Calculated properties

When Au3Ga (space group Cmcm) is calculated with r2SCAN, the colour CIELAB (L*) is 88, the colour CIELAB (a*) is -1, the colour CIELAB (b*) is 2 and the colour CIELAB (C*) is 2.
We ran r2SCAN on CrMo<sub>3</sub>V<sub>4</sub> (space group P4/mmm, #123) and found that its colour CIELAB (L*) is 82, its colour CIELAB (a*) is -2, its colour CIELAB (b*) is 1 and its colour CIELAB (C*) is 3.
When Al<sub>2</sub>Ge<sub>3</sub>Sr<sub>3</sub> (space group Cmcm, #63) is calculated with r2SCAN, the colour CIELAB (L*) is 74, the colour CIELAB (a*) is -2, the colour CIELAB (b*) is -4 and the colour CIELAB (C*) is 4.
We ran r2SCAN on NiRhSi2 (space group P4mm) and found that its colour CIELAB (L*) is 76, its colour CIELAB (a*) is 0.00, its colour CIELAB (b*) is 4 and its colour CIELAB (C*) is 4.
We ran r²SCAN+rVV10 on Ag<sub>4</sub>Se<sub>5</sub>Sn<sub>2</sub> (space group R-3m, #166) and found that its colour CIELAB (L*) is 71, its colour CIELAB (a*) is -4, its colour CIELAB (b*) is -4 and its colour CIELAB (C*) is 5.
When Ca2Cu4Zn3Al (space group P-4m2) is calculated with r2SCAN, the colour CIELAB (L*) is 93, the colour CIELAB (a*) is -2, the colour CIELAB (b*) is 7 and the colour CIELAB (C*) is 7.
We ran r2SCAN on BRh<sub>2</sub>Y (space group P6<sub>2</sub>22, #180) and found that its colour CIELAB (L*) is 77, its colour CIELAB (a*) is 3, its colour CIELAB (b*) is 5 and its colour CIELAB (C*) is 5.
We ran r2SCAN on Ba<sub>2</sub>NiPd<sub>3</sub>Sb<sub>4</sub> (space group P-4m2, #115) and found that its colour CIELAB (L*) is 69, its colour CIELAB (a*) is 8, its colour CIELAB (b*) is 7 and its colour CIELAB (C*) is 10.
We ran r2SCAN on GePd<sub>5</sub>Zr (space group P4/mmm, #123) and found that its colour CIELAB (L*) is 82, its colour CIELAB (a*) is -4, its colour CIELAB (b*) is 2 and its colour CIELAB (C*) is 4.
When AlGa<sub>2</sub>Pd<sub>5</sub> (space group Pbam, #55) is calculated with r2SCAN, the colour CIELAB (L*) is 81, the colour CIELAB (a*) is 1, the colour CIELAB (b*) is 6 and the colour CIELAB (C*) is 6.
When Al<sub>3</sub>Co<sub>4</sub>Si (space group P4/mmm, #123) is calculated with r2SCAN, the colour CIELAB (L*) is 72, the colour CIELAB (a*) is -2 and the colour CIELAB (b*) is 4.
When Ba2In4Ga3Al (space group P-4m2) is calculated with r2SCAN, the colour CIELAB (L*) is 82, the colour CIELAB (a*) is -1, the colour CIELAB (b*) is -4 and the colour CIELAB (C*) is 5.
When Rh<sub>4</sub>Sc<sub>3</sub> (space group R-3, #148) is calculated with r2SCAN, the colour CIELAB (L*) is 76, the colour CIELAB (a*) is 5, the colour CIELAB (b*) is 5 and the colour CIELAB (C*) is 7.
We ran r2SCAN on RhRuZr<sub>2</sub> (space group P4/mmm, #123) and found that its colour CIELAB (L*) is 73, its colour CIELAB (a*) is 4, its colour CIELAB (b*) is 3 and its colour CIELAB (C*) is 5.
We ran r2SCAN on IrPd<sub>3</sub>Pt<sub>12</sub> (space group P4/mmm, #123) and found that its colour CIELAB (L*) is 90, its colour CIELAB (a*) is 0.00, its colour CIELAB (b*) is 4 and its colour CIELAB (C*) is 4.
When CuMnPt<sub>6</sub> (space group Fm-3m, #225) is calculated with r2SCAN, the colour CIELAB (L*) is 85, the colour CIELAB (a*) is 0.00, the colour CIELAB (b*) is -2 and the colour CIELAB (C*) is 2.